DFT results

| compound | symmetry | theory | result |
|---|---|---|---|
| AgPd2Sc4 | R-3m | r2SCAN | cell volume (hexagonal axes) 424.6 Å³; number of formula units Z 3 |
| Bi2O4Pb | I4/mmm | r2SCAN+rVV10 | cell volume 249.1 Å³; number of atoms in the cell 14; volume per atom 17.79 Å³ |